DFT results

r2SCAN predicts that rhombohedral TiBaO3 (R3m) has an αe of 2.84, a conduction-band polaron binding energy of 242 meV, a Fröhlich electron-phonon coupling parameter for holes of 3.23 and a stabilisation energy of the hole polaron of 276 meV.

r2SCAN predicts that monoclinic AgInSe2O8 (C2/m) has an αe of 2.42, a conduction-band polaron binding energy of 93 meV, an effective mass of the electron polaron of 0.67 mₑ and a mean longitudinal optical phonon energy of 37 meV.

r2SCAN predicts that NaBH4 (P42/nmc) has an αe of 3.63, a conduction-band polaron binding energy of 151 meV, an effective mass of the electron polaron of 1.3 mₑ, a Fröhlich electron-phonon coupling parameter for holes of 6.80 and a mean longitudinal optical phonon energy of 39 meV.

r2SCAN gives orthorhombic AlInSr2O5 (Cmc2_1) an αe of 1.78, a conduction-band polaron binding energy of 112 meV, an effective mass of the electron polaron of 0.51 mₑ and a mean longitudinal optical phonon energy of 61 meV.

r2SCAN+rVV10 and r2SCAN predicts that half-Heusler BiPdLa has an αe of 0.116, a conduction-band polaron binding energy of 2.0 meV, an effective mass of the electron polaron of 0.43 mₑ, a Fröhlich electron-phonon coupling parameter for holes of 0.076, a stabilisation energy of the hole polaron of 1.3 meV and a polaron-renormalized hole effective mass of 0.24 mₑ.

r2SCAN+rVV10 and r2SCAN predicts that antiperovskite Sr3SbN (Pm-3m) has an αe of 0.922, a conduction-band polaron binding energy of 31 meV, an effective mass of the electron polaron of 0.32 mₑ, a Fröhlich electron-phonon coupling parameter for holes of 1.05, a stabilisation energy of the hole polaron of 35 meV and a polaron-renormalized hole effective mass of 0.47 mₑ.

r2SCAN+rVV10 and r2SCAN gives rhombohedral SiP2S6 (R3) an αe of 0.632, a conduction-band polaron binding energy of 27 meV, an effective mass of the electron polaron of 0.50 mₑ, a Fröhlich electron-phonon coupling parameter for holes of 1.28, a stabilisation energy of the hole polaron of 55 meV and a polaron-renormalized hole effective mass of 2.1 mₑ.

r2SCAN gives tetragonal Ag2Sr2TeSeF2 (P4mm) an αe of 1.50, a conduction-band polaron binding energy of 38 meV, an effective mass of the electron polaron of 0.38 mₑ and a mean longitudinal optical phonon energy of 25 meV.

r2SCAN+rVV10 and r2SCAN predicts that MoO2F2 (Cmcm) has an αe of 1.81, a conduction-band polaron binding energy of 153 meV, an effective mass of the electron polaron of 1.6 mₑ and a mean longitudinal optical phonon energy of 83 meV.

r2SCAN+rVV10 and r2SCAN gives wurtz-kesterite SnCdAg2S4 an αe of 0.342, a conduction-band polaron binding energy of 11 meV, an effective mass of the electron polaron of 0.15 mₑ, a Fröhlich electron-phonon coupling parameter for holes of 0.899, a stabilisation energy of the hole polaron of 29 meV and a mean longitudinal optical phonon energy of 32 meV.

r2SCAN+rVV10 and r2SCAN predicts that orthorhombic Bi2OSe2 (Cmc2_1) has an αe of 0.894, a conduction-band polaron binding energy of 24 meV, an effective mass of the electron polaron of 0.38 mₑ, a Fröhlich electron-phonon coupling parameter for holes of 1.22, a stabilisation energy of the hole polaron of 32 meV and a polaron-renormalized hole effective mass of 0.79 mₑ.

r2SCAN gives anatase TiO2 (I4_1/amd) an αe of 1.51, a conduction-band polaron binding energy of 149 meV, an effective mass of the electron polaron of 0.93 mₑ, a Fröhlich electron-phonon coupling parameter for holes of 2.33, a stabilisation energy of the hole polaron of 236 meV and a polaron-renormalized hole effective mass of 2.8 mₑ.